First-principles data

- rocksalt vanadium carbide, +3.38% shear strain between [110] and [001]: GW (G0W0@PBE) mean density of states in a window of roughly ±0.2 eV centred on E$_{F}$ 0.476 states/eV per atom, mean Fermi speed 5.535 10⁵ m/s